PBE+D3(BJ) run on BiVSe4 (P-6m2) finished: volume of the conventional unit cell (Z = 1) = 137.9 Å³
r²SCAN+rVV10 run on monoclinic H3O2 (C2/c) finished: volume of the conventional unit cell = 306.0 Å³, number of formula units Z = 8
PET-OMat-S (machine-learned potential) run on MoIr (R-3m) finished: volume of the conventional unit cell (hexagonal axes) = 90.21 Å³, number of formula units Z = 3
MACE-MPA-0 (machine-learned potential) run on Nb3CN2 (P-6m2) finished: volume of the conventional unit cell (6 atoms) = 67.11 Å³
r²SCAN run on trigonal Na8Sb2S9 (P-3m1) finished: volume of the conventional unit cell (Z = 1) = 560.3 Å³, volume per atom = 29.49 Å³
vdW-DF-cx run on trigonal TlGeCl7 (P-3) finished: volume of the conventional unit cell = 578.2 Å³, number of formula units Z = 2, volume per atom = 32.12 Å³
GGA-PBEsol run on tetragonal SiGa (I-4m2) finished: volume of the conventional unit cell = 66.95 Å³, number of formula units Z = 2, volume per atom = 16.74 Å³
r²SCAN run on tetragonal Pd4SiTe (P4/mmm) finished: volume of the conventional unit cell (6 atoms) = 106.4 Å³, volume per atom = 17.74 Å³
vdW-DF2 run on cubic BaCaSn2O6 (Fm-3m) finished: volume of the conventional unit cell = 605.3 Å³, number of formula units Z = 4
r²SCAN run on cubic K3TaSe4 (I-43m) finished: volume of the conventional unit cell (Z = 2) = 520.2 Å³, volume per atom = 32.51 Å³
PET-OMat-S+D3(BJ) (machine-learned potential) run on PbH3Cl (Cmc21) finished: volume of the conventional unit cell (Z = 4) = 352.8 Å³, volume per atom = 17.64 Å³
r²SCAN run on Al4PAs3 (R3m) finished: volume of the conventional unit cell (hexagonal axes) = 533.9 Å³, number of formula units Z = 3
r²SCANh run on monoclinic AlVO4 (C2/m) finished: volume of the conventional unit cell (24 atoms) = 252.5 Å³
MACE-MPA-0+D3(BJ) (machine-learned potential) run on HfSSe (P3m1) finished: volume of the conventional unit cell (3 atoms) = 68.22 Å³
GGA-PBEsol run on Zn4TeSSe2 (P1) finished: volume of the conventional unit cell = 364.5 Å³, number of atoms in the cell = 16
r²SCAN run on triclinic Ga3C (P-1) finished: volume of the conventional unit cell = 1371 Å³, number of atoms in the cell = 80
r²SCAN+U run on orthorhombic BaTi2O4 (Pnma) finished: volume of the conventional unit cell (28 atoms) = 355.9 Å³
r²SCAN run on cubic CaBe13 (Fm-3c) finished: volume of the conventional unit cell (112 atoms) = 1077 Å³
r²SCAN+U run on orthorhombic LiMnFeO4 (Imma) finished: volume of the conventional unit cell = 283.1 Å³, number of atoms in the cell = 28
r²SCAN run on trigonal ZrCo2P2 (P-3m1) finished: volume of the conventional unit cell (5 atoms) = 69.55 Å³, volume per atom = 13.91 Å³
HISS run on orthorhombic CuSbTe (Pnma) finished: volume of the conventional unit cell (12 atoms) = 342.0 Å³
r²SCAN run on tetragonal Zr5Co4Pt (P4/mmm) finished: volume of the conventional unit cell = 170.0 Å³, number of atoms in the cell = 10, volume per atom = 17.00 Å³
r²SCAN run on B2 FeRh (Pm-3m) finished: volume of the conventional unit cell = 26.77 Å³, number of formula units Z = 1, volume per atom = 13.39 Å³
PET-OMat-S (machine-learned potential) run on trigonal Ru7RhNi2 (P3m1) finished: volume of the conventional unit cell = 133.1 Å³, number of atoms in the cell = 10, volume per atom = 13.31 Å³